Computed values

1. ZnSi$_2$Se [R3m, rhombohedral]: DFT-HSE06 complexity factor of the electrons in HSE06 3.1, electron mass in HSE06, in the lightest direction 0.23 mₑ, electron mass in HSE06, in the heaviest direction 0.35 mₑ, least vertical distance from the electrons' band to the next, near its edge, in HSE06 0.48 eV, assured complexity factor of the electrons in HSE06 3.1, assured density-of-states mass of the electrons in HSE06 0.63 mₑ